Crystal	Symmetry	Case	Theory	Remark	Result	measured
CePr3N4	Cmmm	-	HSE06 hybrid DFT	4f levels left out	calculated electronic band gap 0.00 eV	-
Rh2MnCa2	C2/c	-	r2SCAN meta-GGA	-	maximum spin moment within an atomic sphere 3.80 μ_B	-
ScMg2KS4	P-3m1	-	HSE06 hybrid DFT	-	calculated minimum direct band gap 3.76 eV	-
CuAg7	R-3m	-2% equibiaxial strain in (0001)	PET-OMat-S (machine-learned potential)	-	cell volume per atom 16.8 Å³/atom	-
C11H23N3OS2	P-1	-	r²SCAN+rVV10	-	number of electrons in occupied 2p states per N atom 3.0; centroid of the occupied N 2p PDOS (E_VBM = 0) -5.71 eV; number of electrons in occupied 3p states per S atom 4.5; centroid of the occupied S 3p PDOS (E_VBM = 0) -1.58 eV	-
Y5Si4	Pnma	(001) surface, ending in 4 Y over Si	r2SCAN meta-GGA	-	surface energy σ 1.35 J m-2	-
hexagonal FeGe	P6/mmm	-	r2SCAN meta-GGA	-	minimum plasma frequency over all directions 2.11 eV; largest principal value of the plasma frequency tensor 3.07 eV; plasma frequency along the a axis 3.07 eV; plasma frequency ω_p along b 3.07 eV; unscreened plasma frequency along c 2.11 eV; r.m.s. velocity on the Fermi surface 2.44 10⁵ m/s	-
FeSrSi2O6	P21/c	-	r²SCAN+U	-	ΔE_f -2.92 eV atom⁻¹	-
Bi2Sn2Ba	R-3m	-	r²SCAN+rVV10	-	lightness (L*) 82; redness (a*) -3; CIELAB b* -3; CIELAB chroma 4	-
4H-SiC	-	diffusion of the B(C)-Va(C) complex, 1+ charge state	RPA+ on HSE06's orbitals	this method missed its lab check	E_m in the (0 0 1) plane 5.25 eV	-
MoPtS4	C2/m	-	r2SCAN meta-GGA	doubtful: it includes the strain energy of another functional's geometry	ΔE_f -0.42 eV atom⁻¹	-
TlRbI2	R3m	-	PET-MAD-S 1.6 (machine-learned potential)	without LO-TO splitting	top zone-centre optical mode 80 cm⁻¹	-
WMgO4	I41/a	-	DFT (PBEsol)	-	ΔE_f -2.39 eV atom⁻¹	WMgO4 (P2/c): formation enthalpy = -345.2 kcal/mol (298 K)
Li2(BH4)(NH2)	R-3	-	r2SCAN meta-GGA	without LO-TO splitting	top zone-centre optical mode 3492 cm⁻¹	-
VTe	P4/nmm	at 600 K	r²SCAN+rVV10	-	wavenumber below which modes carry 50% of the heat in a polycrystal with 100 nm grains 55 cm⁻¹; wavenumber below which modes carry 90% of the heat in a polycrystal with 100 nm grains 234 cm⁻¹	-
In0.8125Al0.1875As0.625Sb0.375/GaSb grown on GaSb(001)	-	-	HSE06 + SOC	-	electron barrier from In0.8125Al0.1875As0.625Sb0.375 into GaSb 0.491 eV; hole barrier from In0.8125Al0.1875As0.625Sb0.375 into GaSb -0.300 eV; calculated band gap E_g of In0.8125Al0.1875As0.625Sb0.375 0.398 eV; calculated band gap E_g of GaSb 0.589 eV	-